HSE predicts that orthorhombic intermetallic TaPt$_{2}$ in Cmcm has a calculated band gap of 0.00 eV.
r²SCAN+rVV10 predicts that Na3IrCl7 in Cm has a calculated band gap of 0.18 eV.